B3 OZn by HSE06 => volume of the unit cell (Z = 4) 95.45 Å³, volume per atom 11.93 Å³